Computed values

Calculations on electrons in MgGaAlSe4 [I-4] with HSE06+SOC yield a peak relaxation-time-normalized power factor at room temperature of 8.1 ×10¹⁰ W/(m K² s), a peak relaxation-time-normalized power factor at 600 K of 26 ×10¹⁰ W/(m K² s) and a peak relaxation-time-normalized power factor at 900 K of 47 ×10¹⁰ W/(m K² s).
With r²SCAN+SOC, we obtain for holes in SrAgScSe3 [P21/m] (remark: The undoped crystal's own electrons and holes change the coefficient by 10 μV/K or more up to 10¹⁸ per cm³ at 900 K, and the second set's often at heavier doping and lower temperature too. Those values hang on the gap, and on giving electrons and holes the same relaxation time. r2SCAN usually makes a gap too narrow. HSE06 gives these bands a gap of 1.40 eV) a peak relaxation-time-normalized power factor at room temperature of 5.3 ×10¹⁰ W/(m K² s), a peak relaxation-time-normalized power factor at 600 K of 12 ×10¹⁰ W/(m K² s) and a peak relaxation-time-normalized power factor at 900 K of 18 ×10¹⁰ W/(m K² s).
With HSE06+SOC, we obtain for holes in Tl3SbS3 [R3m] a peak relaxation-time-normalized power factor at room temperature of 13 ×10¹⁰ W/(m K² s), a peak relaxation-time-normalized power factor at 600 K of 35 ×10¹⁰ W/(m K² s) and a peak relaxation-time-normalized power factor at 900 K of 52 ×10¹⁰ W/(m K² s).
Calculations on holes in CaAg2SnS4 [I-42m] with HSE06+SOC yield a peak relaxation-time-normalized power factor at room temperature of 21 ×10¹⁰ W/(m K² s), a peak relaxation-time-normalized power factor at 600 K of 50 ×10¹⁰ W/(m K² s) and a peak relaxation-time-normalized power factor at 900 K of 65 ×10¹⁰ W/(m K² s).